First-principles data

DFT (PBEsol) predicts that Cs4HfZrI12 (space group No. 166) has a unit cell volume (hexagonal axes) of 2300 Å³ and a number of formula units Z of 3.

DFT (PBEsol) predicts that Cd2SnZn2Te5 (space group No. 8) has a unit cell volume of 661.6 Å³ and a number of formula units Z of 2.